La6Ge3S14 in P3, conduction electrons by HSE06 with spin–orbit coupling → Seebeck coefficient at 300 K (doping 1e+18 per cm³) -515 μV/K, Seebeck coefficient at 300 K (doping 1e+19 per cm³) -319 μV/K, Seebeck coefficient at 300 K (doping 1e+20 per cm³) -140 μV/K, Seebeck coefficient at 300 K (doping 1e+21 per cm³) -21 μV/K
La2ScTaO7 in Imma, p-type conduction by HSE06 with spin–orbit coupling → Seebeck coefficient at 300 K (doping 1e+18 per cm³) 626 μV/K, Seebeck coefficient at 300 K (doping 1e+19 per cm³) 429 μV/K, Seebeck coefficient at 300 K (doping 1e+20 per cm³) 240 μV/K, Seebeck coefficient at 300 K (doping 1e+21 per cm³) 90 μV/K
Ba3Zn6Si4TeO20 in C2/m, conduction electrons by r²SCAN with spin–orbit coupling → Seebeck coefficient at 300 K (doping 1e+18 per cm³) -388 μV/K, Seebeck coefficient at 300 K (doping 1e+19 per cm³) -199 μV/K, Seebeck coefficient at 300 K (doping 1e+20 per cm³) -62 μV/K
β-TaON in P21/c, holes by HSE06 with spin–orbit coupling → Seebeck coefficient at 300 K (doping 1e+18 per cm³) 690 μV/K, Seebeck coefficient at 300 K (doping 1e+19 per cm³) 492 μV/K, Seebeck coefficient at 300 K (doping 1e+20 per cm³) 299 μV/K, Seebeck coefficient at 300 K (doping 1e+21 per cm³) 137 μV/K
Y3BiO3 in C2/m, conduction electrons by HSE06 with spin–orbit coupling → Seebeck coefficient at 300 K (doping 1e+18 per cm³) -684 μV/K, Seebeck coefficient at 300 K (doping 1e+19 per cm³) -486 μV/K, Seebeck coefficient at 300 K (doping 1e+20 per cm³) -288 μV/K, Seebeck coefficient at 300 K (doping 1e+21 per cm³) -97 μV/K
Rb2ThF6 in P-62m, electrons by r²SCAN with spin–orbit coupling → Seebeck coefficient at 300 K (doping 1e+18 per cm³) -593 μV/K, Seebeck coefficient at 300 K (doping 1e+19 per cm³) -396 μV/K, Seebeck coefficient at 300 K (doping 1e+20 per cm³) -211 μV/K, Seebeck coefficient at 300 K (doping 1e+21 per cm³) -76 μV/K
InMo3Se3 in P63/m, conduction electrons by r²SCAN with spin–orbit coupling (remark: The undoped crystal's own electrons and holes change the coefficient by 10 μV/K or more up to 10²⁰ per cm³ at 300 K, up to 10²⁰ at 600 K and up to 10²¹ at 900 K, and the second set's often at heavier doping and lower temperature too. Those values, of which some even have their sign reversed, hang on the overlap, and on giving electrons and holes the same relaxation time. r2SCAN can close a real gap. HSE06 gives these bands no gap) → Seebeck coefficient at 300 K (doping 1e+19 per cm³) 7 μV/K, Seebeck coefficient at 300 K (doping 1e+21 per cm³) -20 μV/K
AuGeP in C2, p-type conduction by r²SCAN with spin–orbit coupling (remark: The undoped crystal's own electrons and holes change the coefficient by 10 μV/K or more up to 10¹⁸ per cm³ at 600 K and up to 10¹⁹ at 900 K, and the second set's often at heavier doping and lower temperature too. Those values hang on the gap, and on giving electrons and holes the same relaxation time. r2SCAN usually makes a gap too narrow. HSE06 gives these bands a gap of 0.57 eV) → Seebeck coefficient at 300 K (doping 1e+18 per cm³) 460 μV/K, Seebeck coefficient at 300 K (doping 1e+19 per cm³) 270 μV/K, Seebeck coefficient at 300 K (doping 1e+20 per cm³) 129 μV/K, Seebeck coefficient at 300 K (doping 1e+21 per cm³) 44 μV/K
Pd2In2O7 pyrochlore, p-type conduction by r²SCAN with spin–orbit coupling → Seebeck coefficient at 300 K (doping 1e+18 per cm³) 672 μV/K, Seebeck coefficient at 300 K (doping 1e+19 per cm³) 475 μV/K, Seebeck coefficient at 300 K (doping 1e+20 per cm³) 288 μV/K, Seebeck coefficient at 300 K (doping 1e+21 per cm³) 136 μV/K
TlClO3 (thallous chlorate) in R3m, conduction electrons by HSE06 with spin–orbit coupling → Seebeck coefficient at 300 K (doping 1e+18 per cm³) -580 μV/K, Seebeck coefficient at 300 K (doping 1e+19 per cm³) -383 μV/K, Seebeck coefficient at 300 K (doping 1e+20 per cm³) -197 μV/K, Seebeck coefficient at 300 K (doping 1e+21 per cm³) -78 μV/K
hexagonal Sb2Te in P-3m1, electrons by r²SCAN with spin–orbit coupling (remark: The undoped crystal's own electrons and holes change the coefficient by 10 μV/K or more up to 10¹⁹ per cm³ at 300 K, up to 10²⁰ at 600 K and up to 10²⁰ at 900 K, and the second set's often at heavier doping and lower temperature too. Those values, of which some even have their sign reversed, hang on the gap, and on giving electrons and holes the same relaxation time. r2SCAN usually makes a gap too narrow) → Seebeck coefficient at 300 K (doping 1e+18 per cm³) 26 μV/K, Seebeck coefficient at 300 K (doping 1e+19 per cm³) -101 μV/K, Seebeck coefficient at 300 K (doping 1e+20 per cm³) -148 μV/K, Seebeck coefficient at 300 K (doping 1e+21 per cm³) -37 μV/K
MgHgZn2Se4 in I-42m, conduction electrons by HSE06 with spin–orbit coupling → Seebeck coefficient at 300 K (doping 1e+18 per cm³) -248 μV/K, Seebeck coefficient at 300 K (doping 1e+19 per cm³) -90 μV/K, Seebeck coefficient at 300 K (doping 1e+20 per cm³) -24 μV/K